Calculated properties

Within PBEsol+SOC, Sr2Ag2CoO2S2 (space group I4/mmm, no. 139) (remark: another spin order may be lower) is found to have a magnetic moment of 2.22 μB/formula unit. GeSiSe3 (space group P2_1/c, no. 14) was studied in rev-vdW-DF2, where its total magnetic moment equals 0.00 μB/formula unit. Rb2CoGe2O6 (space group C222_1, no. 20) was studied in PBE+U (remark: another spin order may be lower), where its magnetic moment per formula unit equals 3.00 μB. MoCo2Al (space group Fm-3m, no. 225) was studied in DFT (LDA), where its net moment equals 1.85 μB/formula unit. CrO (space group P4_2/mmc, no. 131) was studied in DFT-r2SCAN (remark: not the ground state), where its net magnetic moment equals 3.41 μB per formula unit. Within r2SCAN+U, Ca2NbVO6 (space group P2_1/c, no. 14) is found to have a M_tot per f.u. of 0.00 μ_B. Within r2SCAN+rVV10, Cs3In5Cl12 (space group Im-3m) is found to have a total magnetic moment of 0.00 μB per formula unit. Li7Fe2N3 (space group P6/mmm, no. 191) was studied in DFT-r2SCAN, where its magnetic moment equals 0.00 μB/formula unit. Within DFT-r2SCAN, Ca9Cu7Ag2 (space group Pmmm, no. 47) is found to have a net moment of 0.00 μB/formula unit. Mg2NiO2(BO3) (space group Pbam) was studied in r2SCAN+U, where its magnetic moment equals 0.00 μB/formula unit. Within DFT-r2SCAN, Fe3NiN (space group Pm-3m, no. 221) is found to have a total magnetic moment of 8.93 μB/formula unit. EuNiGe3 (space group I4mm) was studied in DFT-PBEsol (remark: other calculations of this phase find no net moment), where its total spin moment equals 6.70 μB per formula unit. Within r2SCAN+rVV10, RbNaBe2O3 (space group Pna21) is found to have a total magnetic moment of 0.00 μB/formula unit. V2ReCo (space group P4/mmm, no. 123) was studied in DFT-r2SCAN, where its net magnetic moment equals 0.00 μB per formula unit. Within DFT-r2SCAN, CoAl2 (space group Fm-3m) is found to have a magnetic moment of 0.00 μB per formula unit. SnS2 (space group Fdd2, no. 43) was studied in HSE06+D3, where its total magnetic moment equals 0.00 μB per formula unit. Within DFT-r2SCAN, orthorhombic CaFeO3 is found to have a net moment of 3.88 μB/formula unit. HfMo2Mn (space group R-3m) was studied in DFT-r2SCAN, where its total spin moment per formula unit equals 0.00 μB. MoAu5 (space group Cmmm, no. 65) was studied in SCAN+rVV10 (remark: not the ground state), where its net magnetic moment equals 2.82 μB per formula unit. Within DFT-PBEsol, Fe3Co2Ni (space group P4mm) (remark: another spin order may be lower) is found to have a magnetic moment per formula unit of 10.69 μB. Hf4NbZn5 (space group P4/mmm, no. 123) was studied in DFT-r2SCAN, where its magnetic moment per formula unit equals 0.00 μB. NiNb2O6 (space group P4_2/mnm, no. 136) was studied in DFT-r2SCAN, where its M_tot per f.u. equals 0.00 μ_B. Within r2SCAN+rVV10, Rb2Sb4S7 (space group P-1, no. 2) is found to have a total spin moment of 0.00 μB/formula unit. Within DFT-r2SCAN, Li3RhNp2Se6 (space group C2/m, no. 12) is found to have a total spin moment of 8.00 μB per formula unit.